Crystal	Space group	Method	Result
barium gold antimonide BaAuSb	No. 194	r2SCAN+rVV10, harmonic	top of the phonon spectrum by r2SCAN 163 cm⁻¹; most imaginary phonon (negative, or 0 if there is none) by r2SCAN 0 cm⁻¹; lowest optical phonon at Γ (negative if imaginary) by r2SCAN 47 cm⁻¹; mean frequency of Sb's vibrations by r2SCAN 111 cm⁻¹; root-mean-square displacement of Sb along one axis at 0 K by r2SCAN 0.0395 Å; mean force constant of Sb by r2SCAN 102 N/m
rubidium potassium cadmium phosphide Rb2K2CdP2	No. 166	r2SCAN+rVV10, harmonic	top of the phonon spectrum by r2SCAN 377 cm⁻¹; most imaginary phonon (negative, or 0 if there is none) by r2SCAN 0 cm⁻¹; lowest optical phonon at Γ (negative if imaginary) by r2SCAN 44 cm⁻¹; mean frequency of K's vibrations by r2SCAN 99 cm⁻¹; root-mean-square displacement of K along one axis at 0 K by r2SCAN 0.0704 Å; mean force constant of K by r2SCAN 24 N/m
vacancy-ordered double perovskite cesium tellurium iodide	-	r2SCAN+rVV10, harmonic	top of the phonon spectrum by r2SCAN 180 cm⁻¹; most imaginary phonon (negative, or 0 if there is none) by r2SCAN 0 cm⁻¹; lowest optical phonon at Γ (negative if imaginary) by r2SCAN 16 cm⁻¹; mean frequency of Cs's vibrations by r2SCAN 41 cm⁻¹; root-mean-square displacement of Cs along one axis at 0 K by r2SCAN 0.058 Å; mean force constant of Cs by r2SCAN 14 N/m